- HfZr2Ni4Sb4 in I-42m, electrons: r2SCAN+SOC (remark: The undoped crystal's own electrons and holes change the coefficient by 10 μV/K or more up to 10¹⁸ per cm³ at 600 K and up to 10¹⁹ at 900 K, and the second set's often at heavier doping and lower temperature too. Those values hang on the gap, and on giving electrons and holes the same relaxation time. HSE06 gives these bands a gap of 0.82 eV) 300 K Seebeck coefficient when doped to 1e+18 carriers per cubic centimeter -573 μV K⁻¹, 300 K Seebeck coefficient when doped to 1e+19 carriers per cubic centimeter -376 μV K⁻¹, 300 K Seebeck coefficient when doped to 1e+20 carriers per cubic centimeter -192 μV K⁻¹, 300 K Seebeck coefficient when doped to 1e+21 carriers per cubic centimeter -57 μV K⁻¹
- Tl4V2O7 in P-3m1, holes: HSE06+SOC 300 K Seebeck coefficient when doped to 1e+18 carriers per cubic centimeter 436 μV K⁻¹, 300 K Seebeck coefficient when doped to 1e+19 carriers per cubic centimeter 244 μV K⁻¹, 300 K Seebeck coefficient when doped to 1e+20 carriers per cubic centimeter 91 μV K⁻¹, 300 K Seebeck coefficient when doped to 1e+21 carriers per cubic centimeter 31 μV K⁻¹
- BaSr(SeO4)2 in No. 148, holes: r2SCAN+SOC (remark: The holes are so heavy that they may hop rather than move in bands, which the calculation assumes) 300 K Seebeck coefficient when doped to 1e+18 carriers per cubic centimeter 745 μV K⁻¹, 300 K Seebeck coefficient when doped to 1e+19 carriers per cubic centimeter 547 μV K⁻¹, 300 K Seebeck coefficient when doped to 1e+20 carriers per cubic centimeter 353 μV K⁻¹, 300 K Seebeck coefficient when doped to 1e+21 carriers per cubic centimeter 179 μV K⁻¹
- HfOs in Pm-3m, holes: HSE06+SOC 300 K Seebeck coefficient when doped to 1e+18 carriers per cubic centimeter 6 μV K⁻¹, 300 K Seebeck coefficient when doped to 1e+19 carriers per cubic centimeter 7 μV K⁻¹, 300 K Seebeck coefficient when doped to 1e+20 carriers per cubic centimeter 6 μV K⁻¹, 300 K Seebeck coefficient when doped to 1e+21 carriers per cubic centimeter 8 μV K⁻¹
- InIrSe3 in No. 148, holes: r2SCAN+SOC (remark: The undoped crystal's own electrons and holes change the coefficient by 10 μV/K or more up to 10¹⁸ per cm³ at 300 K, up to 10²⁰ at 600 K and up to 10²⁰ at 900 K, and the second set's often at heavier doping and lower temperature too. Those values, of which some even have their sign reversed, hang on the gap, and on giving electrons and holes the same relaxation time. r2SCAN usually makes a gap too narrow. HSE06 gives these bands a gap of 0.73 eV) 300 K Seebeck coefficient when doped to 1e+18 carriers per cubic centimeter 657 μV K⁻¹, 300 K Seebeck coefficient when doped to 1e+19 carriers per cubic centimeter 503 μV K⁻¹, 300 K Seebeck coefficient when doped to 1e+20 carriers per cubic centimeter 307 μV K⁻¹, 300 K Seebeck coefficient when doped to 1e+21 carriers per cubic centimeter 121 μV K⁻¹
- ordered BaTe0.2Se0.8 in No. 71, CB electrons: r2SCAN+SOC 300 K Seebeck coefficient when doped to 1e+18 carriers per cubic centimeter -495 μV K⁻¹, 300 K Seebeck coefficient when doped to 1e+19 carriers per cubic centimeter -299 μV K⁻¹, 300 K Seebeck coefficient when doped to 1e+20 carriers per cubic centimeter -123 μV K⁻¹, 300 K Seebeck coefficient when doped to 1e+21 carriers per cubic centimeter -35 μV K⁻¹
- MgCdZn2O4 in No. 121, holes: r2SCAN+SOC 300 K Seebeck coefficient when doped to 1e+18 carriers per cubic centimeter 600 μV K⁻¹, 300 K Seebeck coefficient when doped to 1e+19 carriers per cubic centimeter 404 μV K⁻¹, 300 K Seebeck coefficient when doped to 1e+20 carriers per cubic centimeter 227 μV K⁻¹, 300 K Seebeck coefficient when doped to 1e+21 carriers per cubic centimeter 113 μV K⁻¹
- HfGeTe in P4/nmm, holes: HSE06+SOC 300 K Seebeck coefficient when doped to 1e+20 carriers per cubic centimeter -3 μV K⁻¹
- MgGe2O5 in No. 2, holes: r2SCAN+SOC 300 K Seebeck coefficient when doped to 1e+18 carriers per cubic centimeter 705 μV K⁻¹, 300 K Seebeck coefficient when doped to 1e+19 carriers per cubic centimeter 507 μV K⁻¹, 300 K Seebeck coefficient when doped to 1e+20 carriers per cubic centimeter 311 μV K⁻¹, 300 K Seebeck coefficient when doped to 1e+21 carriers per cubic centimeter 130 μV K⁻¹
- Zn2TiF8 in No. 12, holes: r2SCAN+SOC 300 K Seebeck coefficient when doped to 1e+18 carriers per cubic centimeter 770 μV K⁻¹, 300 K Seebeck coefficient when doped to 1e+19 carriers per cubic centimeter 571 μV K⁻¹, 300 K Seebeck coefficient when doped to 1e+20 carriers per cubic centimeter 373 μV K⁻¹, 300 K Seebeck coefficient when doped to 1e+21 carriers per cubic centimeter 175 μV K⁻¹
- SrCaMo2O8 in I-4m2, electrons: r2SCAN+SOC 300 K Seebeck coefficient when doped to 1e+18 carriers per cubic centimeter -522 μV K⁻¹, 300 K Seebeck coefficient when doped to 1e+19 carriers per cubic centimeter -325 μV K⁻¹, 300 K Seebeck coefficient when doped to 1e+20 carriers per cubic centimeter -145 μV K⁻¹, 300 K Seebeck coefficient when doped to 1e+21 carriers per cubic centimeter -39 μV K⁻¹
- TlHgCl3 in No. 62, CB electrons: HSE06+SOC 300 K Seebeck coefficient when doped to 1e+18 carriers per cubic centimeter -550 μV K⁻¹, 300 K Seebeck coefficient when doped to 1e+19 carriers per cubic centimeter -353 μV K⁻¹, 300 K Seebeck coefficient when doped to 1e+20 carriers per cubic centimeter -165 μV K⁻¹
- Mg2AsN3 in No. 36, holes: r2SCAN+SOC 300 K Seebeck coefficient when doped to 1e+18 carriers per cubic centimeter 634 μV K⁻¹, 300 K Seebeck coefficient when doped to 1e+19 carriers per cubic centimeter 436 μV K⁻¹, 300 K Seebeck coefficient when doped to 1e+20 carriers per cubic centimeter 244 μV K⁻¹, 300 K Seebeck coefficient when doped to 1e+21 carriers per cubic centimeter 96 μV K⁻¹
- Sr(BrO3)2·H2O in No. 15, CB electrons: HSE06+SOC 300 K Seebeck coefficient when doped to 1e+18 carriers per cubic centimeter -628 μV K⁻¹, 300 K Seebeck coefficient when doped to 1e+19 carriers per cubic centimeter -430 μV K⁻¹, 300 K Seebeck coefficient when doped to 1e+20 carriers per cubic centimeter -237 μV K⁻¹, 300 K Seebeck coefficient when doped to 1e+21 carriers per cubic centimeter -72 μV K⁻¹
- Ba8HfTi7O24 in No. 107, holes: r2SCAN+SOC 300 K Seebeck coefficient when doped to 1e+18 carriers per cubic centimeter 642 μV K⁻¹, 300 K Seebeck coefficient when doped to 1e+19 carriers per cubic centimeter 444 μV K⁻¹, 300 K Seebeck coefficient when doped to 1e+20 carriers per cubic centimeter 250 μV K⁻¹, 300 K Seebeck coefficient when doped to 1e+21 carriers per cubic centimeter 80 μV K⁻¹
- FeOCl-type ZrNI, holes: r2SCAN+SOC 300 K Seebeck coefficient when doped to 1e+18 carriers per cubic centimeter 429 μV K⁻¹, 300 K Seebeck coefficient when doped to 1e+19 carriers per cubic centimeter 238 μV K⁻¹, 300 K Seebeck coefficient when doped to 1e+20 carriers per cubic centimeter 91 μV K⁻¹, 300 K Seebeck coefficient when doped to 1e+21 carriers per cubic centimeter 76 μV K⁻¹
- WO3 in No. 57, CB electrons: HSE06+SOC 300 K Seebeck coefficient when doped to 1e+18 carriers per cubic centimeter -449 μV K⁻¹, 300 K Seebeck coefficient when doped to 1e+19 carriers per cubic centimeter -262 μV K⁻¹, 300 K Seebeck coefficient when doped to 1e+20 carriers per cubic centimeter -126 μV K⁻¹, 300 K Seebeck coefficient when doped to 1e+21 carriers per cubic centimeter -33 μV K⁻¹
- V2O5 in No. 12, holes: r2SCAN+SOC 300 K Seebeck coefficient when doped to 1e+18 carriers per cubic centimeter 731 μV K⁻¹, 300 K Seebeck coefficient when doped to 1e+19 carriers per cubic centimeter 533 μV K⁻¹, 300 K Seebeck coefficient when doped to 1e+20 carriers per cubic centimeter 337 μV K⁻¹, 300 K Seebeck coefficient when doped to 1e+21 carriers per cubic centimeter 155 μV K⁻¹
- Cs2LiAsO4 in No. 36, holes: r2SCAN+SOC (remark: The holes are so heavy that they may hop rather than move in bands, which the calculation assumes) 300 K Seebeck coefficient when doped to 1e+18 carriers per cubic centimeter 766 μV K⁻¹, 300 K Seebeck coefficient when doped to 1e+19 carriers per cubic centimeter 568 μV K⁻¹, 300 K Seebeck coefficient when doped to 1e+20 carriers per cubic centimeter 370 μV K⁻¹, 300 K Seebeck coefficient when doped to 1e+21 carriers per cubic centimeter 172 μV K⁻¹
- SrNb2O6 in No. 12, CB electrons: r2SCAN+SOC 300 K Seebeck coefficient when doped to 1e+18 carriers per cubic centimeter -566 μV K⁻¹, 300 K Seebeck coefficient when doped to 1e+19 carriers per cubic centimeter -369 μV K⁻¹, 300 K Seebeck coefficient when doped to 1e+20 carriers per cubic centimeter -183 μV K⁻¹, 300 K Seebeck coefficient when doped to 1e+21 carriers per cubic centimeter -59 μV K⁻¹
- NaSH in No. 11, CB electrons: r2SCAN+SOC 300 K Seebeck coefficient when doped to 1e+18 carriers per cubic centimeter -372 μV K⁻¹, 300 K Seebeck coefficient when doped to 1e+19 carriers per cubic centimeter -186 μV K⁻¹, 300 K Seebeck coefficient when doped to 1e+20 carriers per cubic centimeter -79 μV K⁻¹, 300 K Seebeck coefficient when doped to 1e+21 carriers per cubic centimeter -27 μV K⁻¹
- HfS2 in No. 194, CB electrons: HSE06+SOC 300 K Seebeck coefficient when doped to 1e+18 carriers per cubic centimeter -543 μV K⁻¹, 300 K Seebeck coefficient when doped to 1e+19 carriers per cubic centimeter -346 μV K⁻¹, 300 K Seebeck coefficient when doped to 1e+20 carriers per cubic centimeter -162 μV K⁻¹, 300 K Seebeck coefficient when doped to 1e+21 carriers per cubic centimeter -47 μV K⁻¹
- PrBr3 in P63/m, holes: r2SCAN+SOC 300 K Seebeck coefficient when doped to 1e+18 carriers per cubic centimeter 606 μV K⁻¹, 300 K Seebeck coefficient when doped to 1e+19 carriers per cubic centimeter 410 μV K⁻¹, 300 K Seebeck coefficient when doped to 1e+20 carriers per cubic centimeter 229 μV K⁻¹, 300 K Seebeck coefficient when doped to 1e+21 carriers per cubic centimeter 89 μV K⁻¹
- Bi2ZnZrO6 in R3, electrons: r2SCAN+SOC 300 K Seebeck coefficient when doped to 1e+18 carriers per cubic centimeter -560 μV K⁻¹, 300 K Seebeck coefficient when doped to 1e+19 carriers per cubic centimeter -363 μV K⁻¹, 300 K Seebeck coefficient when doped to 1e+20 carriers per cubic centimeter -177 μV K⁻¹, 300 K Seebeck coefficient when doped to 1e+21 carriers per cubic centimeter -50 μV K⁻¹